Simulation summary

compound & space group & theory & result \\
\hline
monoclinic vanadium oxide (VO$_2$) & P2$_1$/c & r2SCAN & conventional cell volume 131.8 Å³; number of atoms in the cell 12 \\
rhombohedral Ga$_5$P$_2$Sb$_3$ & R3m & PET-OMAD-S (machine-learned potential) & conventional cell volume (hexagonal axes) 748.9 Å³; number of formula units Z 3 \\
orthorhombic Hg$_3$CdSeTe$_3$ & Pmm2 & Stillinger-Weber (force field) & unit cell volume (8 atoms) 258.4 Å³; volume per atom 32.30 Å³ \\
hexagonal tungsten molybdenum chromium nitride (W$_2$MoCrN$_4$) & P$\bar{6}$ & PET-OMat-S (machine-learned potential) & volume of the unit cell 232.9 Å³; number of formula units Z 3 \\
MgLa3O & Pmmm & PBEsol & volume of the unit cell (5 atoms) 131.4 Å³ \\
hexagonal niobium molybdenum nitride (NbMoN$_2$) & P$\bar{6}$m2 & PBEsol & volume of the unit cell (Z = 2) 81.50 Å³; volume per atom 10.19 Å³ \\
KTaO3 & Pm-3m & HSE06 & unit cell volume (Z = 1) 63.35 Å³; volume per atom 12.67 Å³ \\
rhombohedral InB$_3$N$_2$As$_2$ & R3m & r2SCAN & cell volume (hexagonal axes) 298.0 Å³; number of atoms in the cell 24 \\
trigonal Ti$_5$Cu$_3$Al$_2$ intermetallic & P3m1 & PET-OMat-S (machine-learned potential) & cell volume 153.9 Å³; number of atoms in the cell 10; volume per atom 15.39 Å³ \\
Mg2Pt3Sn2 & R3m & r2SCAN & cell volume (hexagonal axes) 387.9 Å³; number of atoms in the cell 21 \\
monoclinic barium vanadium iodide (Ba$_2$VI$_6$) & P2$_1$/c & r2SCAN+U+rVV10 & conventional cell volume (18 atoms) 708.1 Å³; volume per atom 39.34 Å³ \\
Ti3Zn2Ga & P4/mmm & LAK & unit-cell volume 95.66 Å³; number of formula units Z 1; volume per atom 15.94 Å³ \\
tetragonal lutetium titanium germanide (LuTiGe) & I4/mmm & r2SCAN & unit-cell volume 240.0 Å³; number of formula units Z 4 \\
tetragonal copper zinc sulfide (Cu$_2$Zn$_3$S$_4$) & P4$_1$2$_1$2 & r2SCAN+rVV10 & cell volume V 640.1 Å³; number of formula units Z 4 \\
tetragonal strontium oxide (SrO$_2$) & I4/mmm & PET-OMat-S (machine-learned potential) & cell volume (6 atoms) 87.11 Å³ \\
Ta2O5 & I4/mmm & MS2 & conventional cell volume (14 atoms) 263.6 Å³; volume per atom 18.83 Å³ \\
InSe & Pnnm & r2SCAN & cell volume (8 atoms) 221.8 Å³ \\
monoclinic Si$_2$S$_3$O & C2 & AM05 & unit-cell volume (Z = 2) 249.3 Å³ \\
trigonal tin oxide (SnO$_2$) & P3$_1$21 & SevenNet-l3i5+D3(BJ) (machine-learned potential) & cell volume V (9 atoms) 145.9 Å³; volume per atom 16.22 Å³ \\
orthorhombic BaMgAg intermetallic & Pnma & r2SCAN & cell volume (Z = 4) 369.5 Å³ \\
monoclinic La$_4$RhAg intermetallic & C2/c & r2SCAN & unit cell volume (Z = 4) 720.5 Å³; volume per atom 30.02 Å³ \\
trigonal cobalt palladium antimonide (CoPdSb$_2$) & P$\bar{3}$m1 & r2SCAN & cell volume (Z = 1) 73.75 Å³; volume per atom 18.44 Å³ \\
orthorhombic NaOH & Pbcm & PBEsol & volume of the conventional unit cell 114.1 Å³; number of formula units Z 4; volume per atom 9.512 Å³ \\
orthorhombic copper indium antimonide (Cu$_3$In$_3$Sb$_2$) & Pmm2 & MACE-MPA-0 (machine-learned potential) & unit cell volume (Z = 1) 183.5 Å³ \\